DFT results

crystal  symmetry  functional  result
FeO11P3  C2/c, No. 15  r2SCAN+U  mean Bader charge (Fe) 2.11 e; mean Bader charge (P) 3.86 e; mean Bader charge (O) -1.24 e
C2H3KN8O2  P-1, No. 2  r2SCAN+rVV10  mean Bader charge (K) 0.89 e; mean Bader charge (C) 1.65 e; mean Bader charge (O) -0.59 e; mean Bader charge (N) -0.57 e; mean Bader charge (H) 0.53 e
Th2Pd2In intermetallic  P4/mbm, No. 127  r2SCAN  mean Bader charge (Th) 1.66 e; mean Bader charge (Pd) -1.39 e; mean Bader charge (In) -0.53 e
CuAu5Al intermetallic  Cmcm, No. 63  r2SCAN  mean Bader charge (Cu) 0.38 e; mean Bader charge (Au) -0.48 e; mean Bader charge (Al) 2.01 e
CaAu4Zn2Al intermetallic  R-3m, No. 166  r2SCAN  mean Bader charge (Ca) 1.45 e; mean Bader charge (Au) -1.08 e; mean Bader charge (Zn) 0.45 e; mean Bader charge (Al) 1.96 e
cesium gadolinium selenide (CsGdSe4)  P4/nbm, No. 125  r2SCAN+rVV10  mean Bader charge (Cs) 0.79 e; mean Bader charge (Gd) 1.83 e; mean Bader charge (Se) -0.66 e
rubidium lithium neptunium sulfide (RbLiNpS3)  Cmcm, No. 63  r2SCAN+rVV10  mean Bader charge (Rb) 0.83 e; mean Bader charge (Li) 0.87 e; mean Bader charge (Np) 2.04 e; mean Bader charge (S) -1.24 e
Mg5Ni2Ga12 intermetallic  Cmmm, No. 65  r2SCAN  mean Bader charge (Mg) 1.57 e; mean Bader charge (Ni) -0.54 e; mean Bader charge (Ga) -0.56 e
aluminum selenide (Al2Se3)  Cc, No. 9  r2SCAN  mean Bader charge (Al) 2.22 e; mean Bader charge (Se) -1.48 e
Sc13Zr3 intermetallic  Amm2, No. 38  r2SCAN  mean Bader charge (Sc) 0.58 e; mean Bader charge (Zr) -2.37 e
francium sodium europium fluoride (Fr2NaEuF6)  Fm-3m, No. 225  r2SCAN  mean Bader charge (Fr) 0.93 e; mean Bader charge (Na) 0.91 e; mean Bader charge (Eu) 2.24 e; mean Bader charge (F) -0.84 e
C10H12IN3  P-1, No. 2  r2SCAN+rVV10  mean Bader charge (C) 0.12 e; mean Bader charge (H) 0.09 e; mean Bader charge (N) -0.53 e; mean Bader charge (I) -0.72 e
AgCrGeSe3  Cmcm  r2SCAN  mean Bader charge (Ag) 0.26 e; mean Bader charge (Cr) 1.27 e; mean Bader charge (Ge) 0.68 e; mean Bader charge (Se) -0.74 e
SrZn2InAl  I4mm  r2SCAN  mean Bader charge (Sr) 1.36 e; mean Bader charge (Zn) -0.57 e; mean Bader charge (In) -0.70 e; mean Bader charge (Al) 0.48 e
K4P2O6·4H2O  Cc  r2SCAN  mean Bader charge (K) 0.88 e; mean Bader charge (H) 0.62 e; mean Bader charge (P) 3.02 e; mean Bader charge (O) -1.46 e
sodium platinum hydride (Na2PtH4)  I4/mmm, No. 139  r2SCAN  mean Bader charge (Na) 0.86 e; mean Bader charge (Pt) -0.31 e; mean Bader charge (H) -0.35 e
In16Sn12Bi intermetallic  Cm, No. 8  r2SCAN  mean Bader charge (In) 0.13 e; mean Bader charge (Sn) -0.15 e; mean Bader charge (Bi) -0.31 e
C20H14F2  P21/c  r2SCAN+rVV10  mean Bader charge (C) 0.03 e; mean Bader charge (H) 0.05 e; mean Bader charge (F) -0.70 e
Ca3IrZn3 intermetallic  C2/m, No. 12  r2SCAN  mean Bader charge (Ca) 1.33 e; mean Bader charge (Ir) -1.79 e; mean Bader charge (Zn) -0.74 e
Hf3Zn3N  Fd-3m  r2SCAN  mean Bader charge (Hf) 1.36 e; mean Bader charge (Zn) -0.70 e; mean Bader charge (N) -2.01 e
Ba3P2Se8  P2_1/c, No. 14  r2SCAN+rVV10  mean Bader charge (Ba) 1.49 e; mean Bader charge (P) 0.52 e; mean Bader charge (Se) -0.69 e
Y3Ru3InGa8 intermetallic  Pm-3m, No. 221  r2SCAN  mean Bader charge (Y) 1.60 e; mean Bader charge (Ru) -1.00 e; mean Bader charge (In) -0.58 e; mean Bader charge (Ga) -0.15 e
TlGdMo2O8  P-3m1  r2SCAN  mean Bader charge (Tl) 0.87 e; mean Bader charge (Gd) 2.28 e; mean Bader charge (Mo) 2.73 e; mean Bader charge (O) -1.08 e
thallium manganese scandium telluride (TlMnScTe3)  Cmcm, No. 63  r2SCAN+rVV10  mean Bader charge (Tl) 0.53 e; mean Bader charge (Mn) 0.85 e; mean Bader charge (Sc) 1.69 e; mean Bader charge (Te) -1.02 e